| Crystal | Symmetry | System | Method | Result |
|---|---|---|---|---|
| Ag2SbCl8 | C2/m | - | r2SCAN+rVV10 | ε″ (interband, 0.5 eV) 0.03; ε″ (interband, 0.75 eV) 4.5; ε″ (interband, 1 eV) 9.7; ε″ (interband, 1.25 eV) 4.1; ε″ (interband, 1.5 eV) 1.6; ε″ (interband, 2 eV) 1.8 |
| Fe3NiRh2 | Cmmm | - | r²SCAN | calculated energy gap 0.00 eV |
| HoTl | Pm-3m | - | r²SCAN | Ho 5d electron count per atom (filled states) 2.1; normalized first moment of the occupied Ho 5d projected density of states about E_F -2.22 eV; Tl 6s electron count per atom (filled states) 1.3; normalized first moment of the occupied Tl 6s projected density of states about E_F -7.13 eV; Tl 6p electron count per atom (filled states) 2.2; normalized first moment of the occupied Tl 6p projected density of states about E_F -2.23 eV |
| Cs2ZrO3 | Cmcm | holes | r2SCAN + SOC | S (600 K, doping 1e+18 cm⁻³) 838 uV/K; S (600 K, doping 1e+19 cm⁻³) 640 uV/K; S (600 K, doping 1e+20 cm⁻³) 442 uV/K; S (600 K, doping 1e+21 cm⁻³) 246 uV/K |
| BaBi4Cs4Sr3 | I-42m | - | HSE06 | calculated energy gap 1.18 eV |
| C11H18CdO10(100) | P-1 | top layer O, then H (out of CH2O), O, CH (out of CH2O), HO (out of CH2O), CHO (out of CH2O) and H, from the bulk band edges | r2SCAN+rVV10 | surface electron affinity 1.87 eV |
| Al3Cu2La | P6/mmm | Al(Cu)^× center, 72-atom cell | r²SCAN | DOS within ~0.4 eV of E_F 0.288 states/eV per atom |
| C6H18Cl2N2O4 | P1 | - | r2SCAN + SOC | spin splitting of the valence band 22 meV; conduction-band spin splitting Δ_c 0.00 meV |